monoclinic HgMgI3 (No. 12) / r2SCAN+rVV10 / average partial charge on magnesium by Bader partitioning 1.68 e / average partial charge on mercury by Bader partitioning 0.31 e / average partial charge on iodine by Bader partitioning -0.66 e
triclinic MoSnF6 (No. 2) / r2SCAN+U / average partial charge on tin by Bader partitioning 1.74 e / average partial charge on molybdenum by Bader partitioning 2.64 e / average partial charge on fluorine by Bader partitioning -0.73 e
orthorhombic IrZrSc2 (No. 63) / DFT-r2SCAN / average partial charge on scandium by Bader partitioning 1.35 e / average partial charge on zirconium by Bader partitioning 0.22 e / average partial charge on iridium by Bader partitioning -2.92 e
rhombohedral GdLaO2 (No. 166) / DFT-r2SCAN / average partial charge on lanthanum by Bader partitioning 1.07 e / average partial charge on gadolinium by Bader partitioning 1.85 e / average partial charge on oxygen by Bader partitioning -1.46 e
triclinic C18H14O (No. 2) / r2SCAN+rVV10 / average partial charge on carbon by Bader partitioning 0.02 e / average partial charge on hydrogen by Bader partitioning 0.05 e / average partial charge on oxygen by Bader partitioning -1.17 e
tetragonal CuNi14Ti (No. 123) / DFT-r2SCAN / average partial charge on titanium by Bader partitioning 1.42 e / average partial charge on nickel by Bader partitioning -0.11 e / average partial charge on copper by Bader partitioning 0.07 e
MnPt6Au (P4/mmm) / DFT-r2SCAN / average partial charge on manganese by Bader partitioning 1.14 e / average partial charge on platinum by Bader partitioning -0.20 e / average partial charge on gold by Bader partitioning 0.04 e
tetragonal Sn4AuPt3La2 (No. 115) / DFT-r2SCAN / average partial charge on lanthanum by Bader partitioning 1.64 e / average partial charge on platinum by Bader partitioning -1.40 e / average partial charge on gold by Bader partitioning -0.91 e / average partial charge on tin by Bader partitioning 0.46 e
monoclinic GaIn2Ag3Se6 (No. 5) / r2SCAN+rVV10 / average partial charge on silver by Bader partitioning 0.33 e / average partial charge on indium by Bader partitioning 1.14 e / average partial charge on gallium by Bader partitioning 1.09 e / average partial charge on selenium by Bader partitioning -0.73 e
orthorhombic Ga2In2Y5 (No. 64) / DFT-r2SCAN / average partial charge on yttrium by Bader partitioning 1.50 e / average partial charge on indium by Bader partitioning -1.75 e / average partial charge on gallium by Bader partitioning -2.00 e
Fr2Zn2Se3 (C2/m) / r2SCAN+rVV10 / average partial charge on francium by Bader partitioning 0.78 e / average partial charge on zinc by Bader partitioning 0.81 e / average partial charge on selenium by Bader partitioning -1.06 e
Na2AcPaSe4 (P2/m) / r2SCAN+rVV10 / average partial charge on sodium by Bader partitioning 0.86 e / average partial charge on actinium by Bader partitioning 1.92 e / average partial charge on protactinium by Bader partitioning 1.91 e / average partial charge on selenium by Bader partitioning -1.39 e
triclinic C2H8Li2N10O3 (No. 2) / r2SCAN+rVV10 / average partial charge on lithium by Bader partitioning 0.90 e / average partial charge on carbon by Bader partitioning 1.57 e / average partial charge on oxygen by Bader partitioning -1.30 e / average partial charge on nitrogen by Bader partitioning -0.57 e / average partial charge on hydrogen by Bader partitioning 0.58 e
monoclinic ULi2K2Se4 (No. 12) / r2SCAN+rVV10 / average partial charge on potassium by Bader partitioning 0.81 e / average partial charge on lithium by Bader partitioning 0.87 e / average partial charge on uranium by Bader partitioning 1.97 e / average partial charge on selenium by Bader partitioning -1.33 e
monoclinic Zn3LaGe2 (No. 12) / DFT-r2SCAN / average partial charge on lanthanum by Bader partitioning 1.46 e / average partial charge on zinc by Bader partitioning 0.09 e / average partial charge on germanium by Bader partitioning -0.87 e
Li4CaYb2As2P2 (Immm) / DFT-r2SCAN / average partial charge on lithium by Bader partitioning 0.85 e / average partial charge on calcium by Bader partitioning 1.40 e / average partial charge on ytterbium by Bader partitioning 1.43 e / average partial charge on arsenic by Bader partitioning -2.21 e / average partial charge on phosphorus by Bader partitioning -1.61 e
tetragonal plutonium oxyfluoride (PuOF) (No. 129) / r2SCAN+U / average partial charge on plutonium by Bader partitioning 2.18 e / average partial charge on oxygen by Bader partitioning -1.35 e / average partial charge on fluorine by Bader partitioning -0.83 e
tetragonal Ga2BaSe4 (No. 97) / r2SCAN+rVV10 / average partial charge on barium by Bader partitioning 1.51 e / average partial charge on gallium by Bader partitioning 1.08 e / average partial charge on selenium by Bader partitioning -0.92 e
monoclinic RhCoY3 (No. 11) / DFT-r2SCAN / average partial charge on yttrium by Bader partitioning 1.41 e / average partial charge on cobalt by Bader partitioning -1.47 e / average partial charge on rhodium by Bader partitioning -2.75 e
CaLa6Mg2 (C2/m) / DFT-r2SCAN / average partial charge on calcium by Bader partitioning 1.15 e / average partial charge on lanthanum by Bader partitioning 0.12 e / average partial charge on magnesium by Bader partitioning -0.92 e
orthorhombic Fe6Ti5Hf (No. 65) / DFT-r2SCAN / average partial charge on hafnium by Bader partitioning 1.28 e / average partial charge on titanium by Bader partitioning 1.31 e / average partial charge on iron by Bader partitioning -1.31 e
rhombohedral OsTh2I2 (No. 166) / r2SCAN+rVV10 / average partial charge on thorium by Bader partitioning 1.73 e / average partial charge on osmium by Bader partitioning -2.16 e / average partial charge on iodine by Bader partitioning -0.65 e
monoclinic BeAgF3 (No. 15) / DFT-r2SCAN / average partial charge on silver by Bader partitioning 0.81 e / average partial charge on beryllium by Bader partitioning 1.78 e / average partial charge on fluorine by Bader partitioning -0.86 e
orthorhombic TiAl4La4SrO15 (No. 51) / DFT-r2SCAN / average partial charge on strontium by Bader partitioning 1.62 e / average partial charge on lanthanum by Bader partitioning 2.16 e / average partial charge on aluminum by Bader partitioning 2.59 e / average partial charge on titanium by Bader partitioning 2.33 e / average partial charge on oxygen by Bader partitioning -1.53 e
monoclinic Ir3Co3Nb2 (No. 6) / DFT-r2SCAN / average partial charge on niobium by Bader partitioning 1.47 e / average partial charge on cobalt by Bader partitioning 0.00 e / average partial charge on iridium by Bader partitioning -0.97 e
tetragonal Ga4ZnPd3Ba2 (No. 115) / DFT-r2SCAN / average partial charge on barium by Bader partitioning 1.25 e / average partial charge on palladium by Bader partitioning -0.88 e / average partial charge on zinc by Bader partitioning -0.15 e / average partial charge on gallium by Bader partitioning 0.07 e
orthorhombic AlInZnF6 (No. 74) / DFT-r2SCAN / average partial charge on zinc by Bader partitioning 1.54 e / average partial charge on indium by Bader partitioning 0.95 e / average partial charge on aluminum by Bader partitioning 2.64 e / average partial charge on fluorine by Bader partitioning -0.85 e
cubic RuMnVSi (No. 216) / DFT-r2SCAN / average partial charge on vanadium by Bader partitioning 1.11 e / average partial charge on manganese by Bader partitioning -0.06 e / average partial charge on ruthenium by Bader partitioning -1.13 e / average partial charge on silicon by Bader partitioning 0.08 e
tetragonal Nb5Si2As (No. 140) / DFT-r2SCAN / average partial charge on niobium by Bader partitioning 0.76 e / average partial charge on silicon by Bader partitioning -1.19 e / average partial charge on arsenic by Bader partitioning -1.43 e
hexagonal Al3CuNi2Hf3 (No. 189) / DFT-r2SCAN / average partial charge on hafnium by Bader partitioning 1.51 e / average partial charge on nickel by Bader partitioning -2.27 e / average partial charge on copper by Bader partitioning -2.89 e / average partial charge on aluminum by Bader partitioning 0.97 e
tetragonal HgTl4Br6 (No. 128) / r2SCAN+rVV10 / average partial charge on thallium by Bader partitioning 0.68 e / average partial charge on mercury by Bader partitioning 0.70 e / average partial charge on bromine by Bader partitioning -0.57 e
orthorhombic NpAuRbTe3 (No. 63) / r2SCAN+rVV10 / average partial charge on rubidium by Bader partitioning 0.79 e / average partial charge on gold by Bader partitioning -0.40 e / average partial charge on neptunium by Bader partitioning 1.70 e / average partial charge on tellurium by Bader partitioning -0.70 e